DFT results

## AgBi4Te7 [P-3m1, #164]
r2SCAN+rVV10 results
avg. Im ε_inter for λ from 800 to 2500 nm: 13